First-principles data

MnSnP2 [I-42d] | r2SCAN | net magnetic moment per formula unit 0.00 μB
Ni5ZrO4(BO3)2 [Pmc2_1, no. 26] | r2SCAN+U (remark: the magnetic order is undecided) | net magnetic moment per formula unit 2.00 μB
barium zinc orthosilicate [P6_3, no. 173] | r2SCAN | magnetic moment 0.00 μB/formula unit
zirconium nickel tin half-Heusler | r2SCAN | total magnetic moment 0.00 μB per formula unit
potassium copper gold fluoride K2CuAuF6 [I4/mmm, no. 139] | r2SCAN | magnetic moment per formula unit 0.00 μB
Fe3Si [Fm-3m] | r2SCAN | magnetic moment 6.54 μB/formula unit
Tl3Ta4O12 [R-3m] | r2SCAN | magnetic moment 0.00 μB/formula unit
Mn-Ni compound MnNi7 [I4/mmm, no. 139] | OFR2 (remark: another spin order may be lower) | net moment per formula unit 7.82 μB